DFT results

Ba2Mg16Zn (space group R3m, No. 160) by r2SCAN meta-GGA → interstitial electron count per f.u. 0.97
Sc5Ga2Al (space group I4/mcm, No. 140) by r2SCAN meta-GGA → interstitial electron count per f.u. 0.04
Sc7P3 (space group P6_3mc, No. 186) by r2SCAN meta-GGA → interstitial electron count per f.u. 0.22
La6SnP4 (space group Cmcm, No. 63) by r2SCAN+rVV10 → interstitial electron count per f.u. 0.03
Sc4C2F (space group R-3m, No. 166) by r2SCAN meta-GGA → interstitial electron count per f.u. 0.18